DFT results

BeCdSn2P4 in I-4 by r²SCAN → bandgap temperature coefficient dE_g/dT at room temperature -0.35 meV/K, ΔE<sub>g</sub>(ZPR) -76 meV, E<sub>g</sub>(300 K) − E<sub>g</sub>(static lattice) -144 meV, E<sub>g</sub>(300 K) − E<sub>g</sub>(0 K) -68 meV, orientationally averaged clamped-ion permittivity 10.30
ordered Mg<sub>0.5</sub>Zn<sub>0.5</sub>O in Pmc2<sub>1</sub> by r²SCAN → bandgap temperature coefficient dE_g/dT at room temperature -0.54 meV/K, ΔE<sub>g</sub>(ZPR) -399 meV, E<sub>g</sub>(300 K) − E<sub>g</sub>(static lattice) -487 meV, E<sub>g</sub>(300 K) − E<sub>g</sub>(0 K) -88 meV, orientationally averaged clamped-ion permittivity 3.40